Calculated properties

r2SCAN run on Hf6CN (space group P-31c, no. 163) finished: imaginary part of the interband dielectric function at 3 eV = 11, imaginary part of the interband dielectric function at 5 eV = 6.6
PBEsol run on chromium iron nitride Cr3Fe3N2 (space group P321, no. 150), SL with (m, n) = (1, 1) finished: DOS within ~0.4 eV of EF = 1.135 states/eV per atom, spin polarisation of the electronic states near the Fermi level = 2.67 %, largest on-site spin moment = 1.711 μ_B
r2SCAN+rVV10 run on K2SiS3 (potassium metathiosilicate) (space group C2/m, no. 12) finished: hole mass along the b-axis = 2.4 mₑ, hole effective mass at 11° from the c* axis = 2.5 mₑ, mh at 11° to [100] = 5.9 mₑ
r2SCAN+rVV10 run on silver bismuth tin sulfide AgBiSnS4 (space group Imma, no. 74) finished: 11 component of the elastic stiffness tensor in Voigt notation = 92.9 GPa, 12 component of the elastic stiffness tensor in Voigt notation = 40.7 GPa, 13 component of the elastic stiffness tensor in Voigt notation = 53.9 GPa, 22 component of the elastic stiffness tensor in Voigt notation = 90.7 GPa, 23 component of the elastic stiffness tensor in Voigt notation = 58.8 GPa, 33 component of the elastic stiffness tensor in Voigt notation = 81.6 GPa
r2SCAN+rVV10 run on Cu3ZrTeI5 (space group P31) finished: net magnetic moment μ = 0.0 μB per atom
PET-OMAD-S (machine-learned potential) run on intermetallic WZnAl2 (space group Pmm2, no. 25) finished: Debye temperature derived from elastic moduli = 392.8 K
r2SCAN+rVV10 run on BaAu2As4 (space group Fddd) finished: mean Bader effective charge QB of Ba = 1.47 e, mean Bader effective charge QB of Au = -0.42 e, mean Bader effective charge QB of As = -0.16 e
r2SCAN run on scandium gallium arsenide Sc5Ga2As2 (space group Cmce, no. 64) finished: Curie point temperature = 49 K, TMF = 60 K, ΘCW = 60 K, energy width of the spin-wave spectrum = 233 meV
r2SCAN+rVV10 run on lanthanum scandium selenide LaScSe3 (space group Pnma, no. 62), calculated at 300 K finished: median mean free path (MFP) of heat-conducting phonons = 9.0 nm, median velocity of the phonons responsible for heat conduction = 1.9 km s⁻¹, median lifetime of heat-carrying phonons = 4.8 ps
HISS run on intermetallic Ru2RhNiAl4 (space group Pmm2, no. 25), [100] axis strained uniaxially by -3% finished: computed E_gap = 0.0 eV
r2SCAN run on barium yttrium oxide Ba2Y2O5 (space group P4/mmm, no. 123) finished: volume = 18 Å^3/atom
r2SCAN shifted to the HSE06 gap run on francium tantalum fluoride FrTaF6 (space group R-3, no. 148) finished: RI (long-wavelength limit) = 1.51, optical dielectric constant = 2.27, refractive index at 589 nm = 1.52, optical anisotropy Δn in the long-wavelength limit = 0.012, birefringence Δn at 589 nm = 0.012, Abbe coefficient = 73
r2SCAN run on YGa0.5Ge0.5 (space group Cmcm, no. 63), randomly substituted solid solution finished: enthalpy of formation = -0.9 eV/atom
TM run on Sc4C3 (space group I-43d), +1.5% biaxial strain in the (001) plane finished: computed minimum direct band gap = 0.439 eV
r2SCAN+U run on Zn2FeAl3O8 (space group R-3m), (01-15) surface, ending in half a plane of Al over 2 O finished: vertical relaxation of surface aluminum (negative towards the centre of the slab) = -0.56 Å
OFR2 run on intermetallic CoCuAl2 (space group P4/mmm, no. 123), at the lattice parameters of TiCuAl2 finished: computed E_gap = 0.0 eV